First-principles data

## ordered CdGeAs₁.₅P₀.₅ (C2), germanium on the cadmium site, at the defect's most favorable μ limit
r2SCAN+rVV10 with HSE06 band edges results
remark: further charges may be stable
E_f(q = +2, E_F = E_VBM): 0.28 eV
E_f(q = +1, E_F = E_VBM): 0.82 eV
E_f(q = 0, E_F = E_VBM): 1.50 eV

## CrInTe₂ (P-3m1)
r2SCAN+rVV10 results
size of the Cr NMR quadrupolar coupling C_Q: 3.92 MHz
highest ν_NQR(Cr): 1.96 MHz
EFG V_zz (Te): 9.83 ×10²¹ V/m²
tellurium electric field gradient (EFG) asymmetry parameter: 0.00

## Au₂ThSi₂ (I4/mmm)
r²SCAN results
remark: metallic, and in good metals electrons carry most of the heat
B/G: 2.66
longitudinal sound velocity: 4.17 km/s
v_t: 2.09 km/s
Debye sound velocity v_D: 2.34 km/s
Debye characteristic temperature: 260 K
amorphous limit of the lattice thermal conductivity: 0.65 W/mK

## Au₄PdMg₃ (P4/mmm)
r²SCAN results
ω_p: 7.00 eV
√⟨v_F²⟩: 10.3 ×10⁵ m/s
figure of merit ρ_0λ: 10.8 ×10⁻¹⁶ Ω m²
lowest plasma frequency ω_p: 6.33 eV
largest principal plasma frequency: 7.31 eV
resistivity–mean free path product along the best axis: 10.1 ×10⁻¹⁶ Ω m²

## hexagonal Hf(0001) on top of cubic BAs(111)A, fit 3
r2SCAN+rVV10 results
shortest interatomic distance across the interface: 2.30 Å
interface dipole: -0.150 eV

## SrGe₂Te₃ (P-3m1), in the unit cell of SrSn₂Te₃
HSE06 results
calculated band-gap energy: 1.55 eV

## cubic SnBaO₃, chromium substitutional on tin, 1 out of 8
B3PW91 results
calculated E_LUMO − E_HOMO: 2.493 eV
total spin moment m_s of the cell: 2 μB
maximum atom-resolved spin moment: 2.036 μB

## ZnWO4 (P2/c), interstitial H
r2SCAN with HSE06 band edges results
remark: further charges may be stable
donor level (+1/0) above E_v: 3.92 eV
donor level (+1/0) below E_c: 0.47 eV

## Ca₅Sb₃F (I4/mcm)
HSE06 + SOC results
n_i(600 K): 1.7e+16 cm⁻³
n_i(900 K): 4.8e+17 cm⁻³

## Cd3Zn2Se2Te3 (Imm2)
r²SCAN results
unit-cell edge length a: 4.371 Å
length of lattice vector b: 4.391 Å
c-axis length: 31.09 Å
crystal density: 5.615 g cm⁻³
average nearest-neighbor distance: 2.662 Å

## Co₄Fe₃Ge (P4/mmm)
TM results
net magnetization: 1.83 μB/atom

## ordered W₀.₂₅Mo₀.₇₅ (Immm)
HISS results
calculated band-gap energy: 0.00 eV

## PaCuKS₃ (Cmcm)
r²SCAN results
Cu–S nearest-neighbor distance: 2.31 Å
Pa–S nearest-neighbor distance: 2.75 Å
K–S nearest-neighbor distance: 3.23 Å

## BaMn3(P2O7)2 (P21/c)
r2SCAN+U results
isochoric specific heat capacity (298 K): 0.567 J/g·K

## RuScBa₃AsO₄ (P4/nmm)
r2SCAN+rVV10 results
crystal density: 6.21 g cm⁻³
atomisation energy per atom: 5.86 eV per atom
Fermi-level density of states: 0.088 per eV per atom

## NiPtSi (F-43m), in the unit cell of PtPdSi
WC results
remark: doubtful
near-Fermi-level density of states (DOS, window half-width ≈ 0.2 eV): 0.594 states/eV per atom
average electron speed at the Fermi level: 5.129 10⁵ m/s
maximum atom-resolved spin moment: 0.000 μB

## NiCo2S4 (C2/m)
r²SCAN results
bulk elastic modulus: 94 GPa

## Ba6Bi2AsN (P21/c)
r2SCAN+rVV10 results
Bader volume averaged over Ba sites: 32.0 Å^3
Bader volume averaged over Bi sites: 66.2 Å^3
Bader volume averaged over As sites: 43.5 Å^3
Bader volume averaged over N sites: 21.7 Å^3

## CoRu3Cu4 (P4mm)
r²SCAN results
near-Fermi-level density of states (DOS, window half-width ≈ 0.2 eV): 0.762 states/eV per atom

## Ni₀.₅Co₀.₅Ta₂O₆ (P4₂/mnm), configurationally random alloy
r2SCAN+U results
volume: 11.4 A^3/atom

## Sn₂Li₂AgCsS₄ (Cm)
HSE06 results
calculated band-gap energy: 2.16 eV

## Cd₀.₃₇₁Zn₀.₆₂₉Se (F-43m), configurationally random alloy
r2SCAN+rVV10 results
E_f: -0.78 eV per atom

## WGaBa₂O₆ (R-3m)
r2SCAN+U results
number of 5d electrons per tungsten atom in filled states: 3.2
DOS-weighted average of E − E_VBM over occupied W 5d states: -5.45 eV
number of 2p electrons per oxygen atom in filled states: 5.0
DOS-weighted average of E − E_VBM over occupied O 2p states: -4.32 eV

## Hf4ZnSnC2 (P-6m2)
SevenNet-l3i5 (machine-learned potential) results
frequency of the lowest Γ-point optical mode (negative values denote imaginary frequencies): 42.83 cm^-1